Simulation summary

Crystal	Symmetry	Method	Result
tetragonal Tl2MnSiSe4	I-42m	r²SCAN	cell volume V 428.8 Å³; number of atoms in the cell 16
tetragonal RbCuCl3	I4/mmm	r²SCAN	unit cell volume 483.9 Å³; number of formula units Z 4
TaTi2W3C3	P3m1	PET-OMat-S (machine-learned potential)	volume of the unit cell 116.2 Å³; number of formula units Z 1
monoclinic Bi2RuTiO6	C2/m	r²SCAN	conventional cell volume (Z = 2) 254.4 Å³
monoclinic AuCrGeS4	P2/m	r²SCAN	unit cell volume 150.8 Å³; number of atoms in the cell 7
tetragonal Zn2SnSi2As2Se	P-4m2	r²SCAN	cell volume V (8 atoms) 186.6 Å³
monoclinic CsB4O6	P21/c	r²SCAN	conventional cell volume 609.0 Å³; number of formula units Z 4
rhombohedral CrFeCo4Al2	R-3m	r²SCAN	cell volume V (hexagonal axes, 24 atoms) 272.4 Å³
Mg2SnS2Te	P3m1	PET-MAD-S 1.6 (machine-learned potential)	unit cell volume (Z = 1) 136.1 Å³; volume per atom 22.68 Å³
NiAs-type TiTe	-	r2SCAN+rVV10	unit-cell volume 84.20 Å³; number of atoms in the cell 4
cubic MgCdCr4Se8	F-43m	PBEsol	unit cell volume 1205 Å³; number of atoms in the cell 56; volume per atom 21.53 Å³
Ba2CoTaO6	I4/mmm	r2SCAN+U	unit cell volume (20 atoms) 266.4 Å³; volume per atom 13.32 Å³